Calculated properties

monoclinic C8H16I4O4U (No. 14) was studied in r2SCAN+rVV10, where its unit-cell volume (66 atoms) equals 933.2 Å³.

Sc4CO3 (Pm-3m) was studied in r2SCAN, where its unit cell volume (8 atoms) equals 91.04 Å³.

LiYI4 (P2/m) was studied in rev-vdW-DF2, where its unit cell volume equals 219.5 Å³ and its number of atoms in the cell equals 6.

tetragonal NiSiF6 (No. 123) was studied in LDA, where its volume of the unit cell equals 108.1 Å³ and its number of formula units Z equals 1.

rhombohedral Rb3K2CuAsP (No. 160) was studied in r2SCAN, where its cell volume V (hexagonal axes, 24 atoms) equals 762.4 Å³.

tetragonal barium gold tin arsenide (Ba2Au3Sn4As) (No. 115) was studied in r2SCAN, where its unit cell volume equals 267.2 Å³ and its number of formula units Z equals 1.

Within revTPSS, tetragonal intermetallic Ba2MgAl7 (No. 115) is found to have a cell volume V of 237.5 Å³ and a number of atoms in the cell of 10.

KCeNi2As2 (P-3m1) was studied in r2SCAN, where its unit-cell volume (6 atoms) equals 128.1 Å³.